Computed values

Q: What does r²SCAN+rVV10 give for Mn3N4 in P-3m1?
A: The net magnetic moment per magnetic atom with unconstrained spin directions is 1.09 μ_B.